First-principles data

[r²SCAN] Bi₄Nb₅ (space group #87): Nb 4d projected DOS at the Fermi level (states/eV per Nb atom) = 0.75, Bi 6s projected DOS at the Fermi level (states/eV per Bi atom) = 0.013, Bi 6p projected DOS at the Fermi level (states/eV per Bi atom) = 0.10